First-principles data

formula & space group & system & theory & remark & result \\
\hline
NaRb2TlCl6 & R-3 & - & SG4 & doubtful & m$_h$* (harmonic average over directions) 1.966 m_0 \\
TiSSe & I2$_1$2$_1$2$_1$, orthorhombic & - & WC & - & m$_h$* (harmonic average over directions) 0.763 m_0 \\
BiTaK$_2$O$_6$ & Fm-3m, cubic & - & rev-vdW-DF2 & doubtful & m$_h$* (harmonic average over directions) 1.442 m_0 \\
B$_7$NAs$_6$ & R3, rhombohedral & - & r2SCAN+D3(BJ)-ATM & - & m$_h$* (harmonic average over directions) 0.342 m_0 \\
germanium diarsenide (GeAs$_2$) & Pbam, orthorhombic & sheet, 2 monolayers & DFT (LDA) & - & m$_h$* (harmonic average over directions) 1.108 m_0 \\
SnGaCuSe$_4$ & I-4, tetragonal & - & vdW-DF & - & m$_h$* (harmonic average over directions) 0.388 m_0 \\
AlHg$_2$CuS$_4$ & I-42m, tetragonal & - & hybrid DFT (HSE06) & doubtful & m$_h$* (harmonic average over directions) 0.454 m_0 \\
Te5Se3O16 & Pm & - & PBEsol+D3(BJ) & doubtful & m$_h$* (harmonic average over directions) 1.281 m_0 \\
TlNa$_2$KCl$_4$ & P2/m, monoclinic & - & DFT (PBEsol) & - & m$_h$* (harmonic average over directions) 1.385 m_0; VRH shear modulus G 10.99 GPa; VRH-averaged elastic modulus E 28.39 GPa; Poisson's ratio (Hill) 0.291; aggregate compressional wave velocity V$_P$ 3.314 km/s; transverse elastic wave velocity in the polycrystal 1.799 km/s \\
Sn$_2$FeLiO$_6$ & R3, rhombohedral & - & MS-B86bl & - & m$_h$* (harmonic average over directions) 1.914 m_0; largest local spin magnetic moment μ$_{spin}$ 4.084 μB \\
AsS$_3$F & Pc, monoclinic & - & SOGGA11 & - & m$_h$* (harmonic average over directions) 0.982 m_0 \\
NaLuSSe & R-3m, rhombohedral & - & r2SCAN+D4 & - & m$_h$* (harmonic average over directions) 1.203 m_0 \\
SnSi$_5$C$_6$ & P-4m2, tetragonal & - & DFT (LDA) & doubtful & m$_h$* (harmonic average over directions) 0.580 m_0 \\
B8 beryllium selenide & - & at a pressure of 8 GPa & HLE16 & - & m$_h$* (harmonic average over directions) 0.424 m_0 \\
CuAgP2N4 & I-4 & 1 + 1 superlattice & hybrid DFT (HSE06) & doubtful & m$_h$* (harmonic average over directions) 1.826 m_0 \\
Ba$_3$AsClBr$_2$ & P4/mmm, tetragonal & - & TM & - & m$_h$* (harmonic average over directions) 0.359 m_0 \\
Ba4AsBr5 & Immm & - & AM05 & - & m$_h$* (harmonic average over directions) 2.401 m_0 \\
LiZrNO & Pmmn & - & DFT (r2SCAN) & doubtful & m$_h$* (harmonic average over directions) 0.460 m_0 \\
NiSe6Br2 & P-1 & - & SG4 & - & m$_h$* (harmonic average over directions) 1.405 m_0 \\
AlAgSTe & I2$_1$2$_1$2$_1$, orthorhombic & - & WC & - & m$_h$* (harmonic average over directions) 0.475 m_0 \\
magnesium methanide (Mg$_2$C) & Fm-3m, cubic & - & r2SCAN+D3(BJ) & - & m$_h$* (harmonic average over directions) 0.392 m_0 \\
ordered MgS$_{0.25}$Se$_{0.5}$Te$_{0.25}$ & I-42m, tetragonal & - & DFT (r2SCAN) & - & m$_h$* (harmonic average over directions) 0.772 m_0 \\
ordered MgSnSb$_{0.5}$P$_{0.5}$As & P1, triclinic & 2/2 SL & hybrid DFT (HSE06) & - & m$_h$* (harmonic average over directions) 0.201 m_0 \\
ordered Hg$_{0.25}$Cd$_{0.75}$Se$_{0.25}$Te$_{0.75}$ & P3m1, trigonal & - & TASK & - & m$_h$* (harmonic average over directions) 0.228 m_0 \\